Simulation summary

* Pd7Al (I4/mmm): PET-OMAD-S (machine-learned potential) unit cell volume 229.9 Å³, number of formula units Z 2